Formula, Symmetry, Method, Result
CaPt2Ge, Cmcm, r2SCAN, energy above hull (E_hull) 90 meV/atom; cohesive energy (E_coh) 5.15 eV per atom; electronic DOS g(EF) 0.40 per eV per atom; band value of the electronic specific heat coefficient 3.80 mJ/(mol K²); density 11.49 g cm⁻³; formation energy E_f calculated with spin–orbit coupling (SOC) -0.790 eV per atom
YCo2Zn5, Immm, r2SCAN, energy above hull (E_hull) 156 meV/atom; cohesive energy (E_coh) 2.72 eV per atom; electronic DOS g(EF) 0.40 per eV per atom; band value of the electronic specific heat coefficient 7.52 mJ/(mol K²); density 7.04 g cm⁻³
Hf3ZnGa3 intermetallic, "C2/m, No. 12", r2SCAN, energy above hull (E_hull) 16 meV/atom; cohesive energy (E_coh) 4.68 eV per atom; electronic DOS g(EF) 0.40 per eV per atom; band value of the electronic specific heat coefficient 6.58 mJ/(mol K²); density 10.87 g cm⁻³; formation energy E_f calculated with spin–orbit coupling (SOC) -0.525 eV per atom
Lu4B3C4, P-1, r2SCAN, energy above hull (E_hull) 0.0 meV/atom; cohesive energy (E_coh) 6.68 eV per atom; electronic DOS g(EF) 0.16 per eV per atom; band value of the electronic specific heat coefficient 4.2 mJ/(mol K²); density 9.40 g cm⁻³
Hf3TiRu2 intermetallic, "P4/mmm, No. 123", r2SCAN, energy above hull (E_hull) 31 meV/atom; cohesive energy (E_coh) 6.61 eV per atom; electronic DOS g(EF) 0.68 per eV per atom; band value of the electronic specific heat coefficient 9.54 mJ/(mol K²); density 12.16 g cm⁻³; formation energy E_f calculated with spin–orbit coupling (SOC) -0.559 eV per atom
CaTi2Pd9 intermetallic, "P4/mmm, No. 123", r2SCAN, energy above hull (E_hull) 5 meV/atom; cohesive energy (E_coh) 4.66 eV per atom; electronic DOS g(EF) 0.45 per eV per atom; band value of the electronic specific heat coefficient 12.8 mJ/(mol K²); density 9.76 g cm⁻³
iron oxide Fe10O11, "P-1, No. 2", r²SCAN+U, Cv(50 K) 50 J/(mol K); Cv(100 K) 178 J/(mol K); Cv(200 K) 357 J/(mol K); Cv(298 K) 433 J/(mol K); Cv(600 K) 498 J/(mol K); Cv(1000 K) 514 J/(mol K)
Ti3VIr6 intermetallic, "P2_1/m, No. 11", r2SCAN, energy above hull (E_hull) 78 meV/atom; cohesive energy (E_coh) 6.90 eV per atom; electronic DOS g(EF) 0.57 per eV per atom; band value of the electronic specific heat coefficient 13.5 mJ/(mol K²); density 15.4 g cm⁻³; formation energy E_f calculated with spin–orbit coupling (SOC) -0.750 eV per atom